Simulation summary

Within r2SCAN+rVV10, AsKSn [No. 186] is found to have a cell volume V (6 atoms) of 186.0 Å³ and a volume per atom of 31.00 Å³. Within GGA-PBE, C3HfTa2 [No. 164] is found to have a cell volume V of 69.89 Å³ and a number of formula units Z of 1. Cr2SnV [No. 225] was studied in r²SCAN (remark: doubtful), where its cell volume V (16 atoms) equals 241.2 Å³. CaLa2PdPt2Sn3 [No. 38] was studied in r²SCAN, where its cell volume V (18 atoms) equals 419.6 Å³.